Simulation summary

[r²SCAN+rVV10] Rb2ZrI6 in Fm-3m: conventional cell volume = 1525 Å³, number of atoms in the cell = 36
[HISS] Hf3Zr3Ta2N2 in Fmmm: unit cell volume (40 atoms) = 712.4 Å³
[r²SCAN] KLaO2 in R-3m: unit cell volume (hexagonal axes) = 223.2 Å³, number of atoms in the cell = 12
[r²SCAN+rVV10] MgScAlO4 in R3m: cell volume (hexagonal axes, 21 atoms) = 224.8 Å³, volume per atom = 10.71 Å³
[GGA-PBE] AlIrLiZn in F-43m: volume of the conventional unit cell (16 atoms) = 220.5 Å³, volume per atom = 13.78 Å³
[r²SCAN+rVV10] AgBaBi in P63/mmc: volume of the unit cell (6 atoms) = 196.3 Å³
[r²SCAN+rVV10] aluminum nitride (AlN): unit cell volume (Z = 2) = 41.40 Å³
[PET-OMat-S (machine-learned potential)] GeN4Si2 in P21/m: unit-cell volume = 158.0 Å³, number of atoms in the cell = 14